First-principles data

Compound; Space group; System; Functional; Remark; Result
CdGaSbS; No. 160; mobile holes (h⁺); HSE06 with spin–orbit coupling; -; "S (900 K, doping 1e+18 cm⁻³) 441 uV/K; S (900 K, doping 1e+19 cm⁻³) 318 uV/K; S (900 K, doping 1e+20 cm⁻³) 151 uV/K"
Ba2SrAl2O6; No. 12; -; r2SCAN meta-GGA; doubtful; directional harmonic mean hole mass ⟨1/m_h*⟩⁻¹ 2.786 mₑ
Fe3Ir2Ga; Immm; -; r2SCAN meta-GGA; -; formation energy -0.3 eV per atom
CeCo4B4; No. 137; -; r2SCAN meta-GGA; -; "unsigned quadrupole coupling constant (QCC) of B 0.448 MHz; highest ν_NQR(B) 0.229 MHz"
CsAuTe3; No. 15; -; r²SCAN+rVV10; -; "energy above the convex hull 16 meV/atom; atomization energy per atom 2.92 eV per atom; calculated density 6.31 g/cm^3; formation energy with SOC -0.487 eV per atom"
Mn7Si3O14; No. 4; -; r²SCAN+U shifted to the HSE06 gap; -; "static refractive index n(0) 1.93; electronic contribution to the dielectric constant 3.72; refractive index at a wavelength of 589 nm 2.08; long-wavelength birefringence 0.047; birefringence at 589 nm 0.121; direct absorption onset at α = 1 μm⁻¹ 2.35 eV"
Mn2AuN(11-20) slab; No. 166; thickness t = 5.7 Å; r2SCAN meta-GGA; -; theoretical band-gap energy 0.0 eV
β-V2N; No. 162; -; r2SCAN meta-GGA; -; incompressibility 287 GPa
BaAg6Al4; No. 187; -; r2SCAN meta-GGA; -; "first-neighbor distance r(Ag–Al) 2.63 Å; first-neighbor distance r(Ba–Ag) 3.48 Å"
ordered Mg0.5Zn0.5Se; No. 31; Se_{Zn} center; HSE06 hybrid DFT; -; "transition level ε(2+/+) measured from the VBM 0.34 eV; transition level ε(2+/+) measured down from the CBM 2.64 eV; transition level ε(+/0) measured from the VBM 0.74 eV; transition level ε(+/0) measured down from the CBM 2.24 eV; transition level ε(0/-) measured from the VBM 2.13 eV; transition level ε(0/-) measured down from the CBM 0.85 eV"
RaEuBr4; No. 15; -; r²SCAN+rVV10; -; formation energy -2.4 eV per atom
AgI2; No. 2; -; r²SCAN with spin–orbit coupling; -; "VB spin splitting 0.00 meV; spin-splitting coefficient α_VB 0.00 eV Å; spin splitting Δ_CB 0.00 meV; spin-splitting coefficient α for conduction electrons 0.00 eV Å"
ordered Sn0.4Ge0.3Si0.3; No. 44; -; MACE-MPA-0 (machine-learned potential); -; lowest ω_opt(Γ) (< 0 if imaginary) 38.86 cm^-1
Zr4VFe5; P4/mmm; -; r²SCAN with spin–orbit coupling; -; "m_orb(V) for M ∥ c -0.027 Bohr magnetons; orbital moment μ_L of V for spins parallel to the a axis -0.032 Bohr magnetons"
sulvanite Cu3NbSe4; -; -; r2SCAN meta-GGA; -; formation energy -0.6 eV per atom
V4FeCo3Pt2Ni6; C2; -; GGA-PBEsol; -; "average distance between Fe and its 12 nearest neighbours 2.525 Å; average distance between Co and its 12 nearest neighbours 2.519 Å"
SrGaN(110) slab; No. 129; thickness t = 10.7 Å; r2SCAN meta-GGA; -; theoretical band-gap energy 0.0 eV
LaAs2; No. 14; v_{As} center, 4e site (0.46, 0.15, 0.67); HSE06 hybrid DFT; further charges may be stable; "transition level ε(+/0) measured from the VBM 0.39 eV; transition level ε(+/0) measured down from the CBM 0.01 eV"
ZnSb2O4; P42/mbc; interstitial Zn, in the growth that favours it most; r²SCAN with HSE06 band edges; further charges may be stable; "defect formation energy ΔH_D,q (q = +2, E_F = E_V) -0.82 eV; defect formation energy ΔH_D,q (q = +1, E_F = E_V) 1.35 eV; defect formation energy ΔH_D,q (q = 0, E_F = E_V) 3.23 eV"
NaS2; No. 122; P_{S} center, 16e site (0.12, 0.65, 0.65); r²SCAN with HSE06 band edges; -; "unpaired electron count at charge +1 0.00; unpaired electron count at charge 0 1; unpaired electron count at charge -1 0.00"
La3Zn2Si2; No. 71; -; r2SCAN meta-GGA; -; "shear modulus 41.9 GPa; tensile modulus 104 GPa; Poisson's ratio σ 0.24; calculated density 5.73 g/cm^3; bulk modulus B 65.5 GPa; elastic anisotropy index Aᵁ 0.16"
NaAuNpTe3; No. 63; -; r²SCAN+rVV10; -; "largest local spin moment inside an integration sphere 3.39 Bohr magnetons; total energy of the lowest non-AM ordering minus that of the lowest AM ordering -11 meV per magnetic atom"
YAg7Ga5; No. 44; -; r2SCAN meta-GGA; -; "Y 4d partial density of states at the Fermi level per eV per Y atom 0.89; Ag 4d partial density of states at the Fermi level per eV per Ag atom 0.048; Ga 4s partial density of states at the Fermi level per eV per Ga atom 0.065; Ga 4p partial density of states at the Fermi level per eV per Ga atom 0.26"
CdZnTe2(001) [zincblende (100)]/SrTiN2(001) stack; -; -; r²SCAN+rVV10; -; "interfacial work of separation 0.94 J m⁻²; shortest nearest-neighbor distance across the interface 1.94 Å; potential step due to the interface dipole 2.24 eV"